DFT results

## orthorhombic CaNi2O4 [Cmcm, No. 63]
r²SCAN results
cell volume per atom: 10 Å3/atom